When Cr3Si-type RhNb3 is calculated with PET-OMAD-S (machine-learned potential), the lowest optical phonon at the zone centre (negative if imaginary) is 107.7 cm⁻¹, the mean linear thermal expansion coefficient at 300 K is 7.416 10⁻⁶/K, the mean Grüneisen parameter at 300 K is 1.704, the heat capacity at constant pressure at 300 K is 97.04 J/(mol K) and the entropy at 298.15 K is 145.52 J/(mol K).
When SrZrO3 (strontium zirconium trioxide) (space group Imma, #74) is calculated with DFT-PBEsol, the lowest optical phonon at the zone centre (negative if imaginary) is 69.96 cm⁻¹, the mean linear thermal expansion coefficient at 300 K is 7.164 10⁻⁶/K, the mean Grüneisen parameter at 300 K is 1.375, the heat capacity at constant pressure at 300 K is 103.50 J/(mol K) and the entropy at 298.15 K is 118.80 J/(mol K). Measurements on SrZrO3 (Pnma) find a linear thermal expansion coefficient of 9.6 10⁻⁶/K (mean over a temperature range), a heat capacity of 103 J/(mol K) (powder, 295.79 K) and a standard entropy of 115.1 J/(mol K) (298 K).